DFT results

At the DFT (r2SCAN) level, La₅Ni₂Zn (I4/mcm, #140) shows a total magnetic moment per formula unit of 1.02 μB.
According to DFT (r2SCAN), Ti2Ni9Ge (R-3m) has a total magnetic moment per formula unit of 0.00 μB.
According to rev-vdW-DF2, BiTe₂ (C2/m, #12) has a total magnetic moment per formula unit of 0.00 μB.
According to DFT (r2SCAN), MgCdP₈ (P1̄, #2) has a total magnetic moment per formula unit of 0.00 μB.
According to WC, FeIn₂Si (P6₃/mmc, #194) (remark: another spin order may be lower) has a total magnetic moment per formula unit of 0.90 μB.
At the DFT (PBEsol) level, EuNiGe₃ (I4mm, #107) (remark: other calculations of this phase find no net moment) shows a total magnetic moment per formula unit of 6.69 μB.
At the r2SCAN+D4 level, rhombohedral molybdenum diselenide shows a total magnetic moment per formula unit of 0.00 μB.
At the DFT (r2SCAN) level, CaHBO₃ (P2₁, #4) shows a total magnetic moment per formula unit of 0.00 μB.
According to WC, FeAg (R3̄m, #166) (remark: another spin order may be lower) has a total magnetic moment per formula unit of 2.84 μB.
At the vdW-DF-cx level, CoPd₂Ni₃ (Amm2, #38) (remark: another spin order may be lower) shows a total magnetic moment per formula unit of 4.51 μB.
According to DFT (r2SCAN), Fe₂Pd₃Ni (C2/m, #12) (remark: another spin order may be lower) has a total magnetic moment per formula unit of 8.51 μB.
According to DFT (r2SCAN), AlMo₃N₅ (P3̄1m, #162) has a total magnetic moment per formula unit of 0.00 μB.
At the DFT (r2SCAN) level, FeNi₁₂OsZn₂ (P4/mmm, #123) shows a total magnetic moment per formula unit of 10.94 μB.
According to DFT (PBEsol), UHg2 (P6/mmm) (remark: other calculations of this phase find no net moment) has a total magnetic moment per formula unit of 3.25 μB.
At the r2SCAN+rVV10 level, BiICl₂ (C2/m, #12) shows a total magnetic moment per formula unit of 0.00 μB.
According to DFT (r2SCAN), Ba₃Cu₄Sb₄ (Immm, #71) has a total magnetic moment per formula unit of 0.00 μB.
According to r2SCAN+rVV10, Pb2CdTeO6 (C2/c) has a total magnetic moment per formula unit of 0.00 μB.
According to DFT (r2SCAN), RbNaSiO₃ (P2₁, #4) has a total magnetic moment per formula unit of 0.00 μB.
According to mBJ, ilmenite-type nickel(II) titanate (remark: other calculations of this phase find no net moment) has a total magnetic moment per formula unit of 2.0 μB.
At the DFT (r2SCAN) level, Gd2BeO4 (Cmc21) shows a total magnetic moment per formula unit of 0.00 μB.
According to DFT (r2SCAN), HgNb₂O₆ (Pbcn, #60) has a total magnetic moment per formula unit of 0.00 μB.
According to HSE06+D3, GaS (gallium(II) sulfide) (R3m, #160) has a total magnetic moment per formula unit of 0.00 μB.
At the DFT (r2SCAN) level, Pu2C2Cl (C2/c) shows a total magnetic moment per formula unit of 0.00 μB.
At the DFT (PBEsol) level, CrMoIr₈ (P4/m, #83) (remark: another spin order may be lower) shows a total magnetic moment per formula unit of 0.69 μB.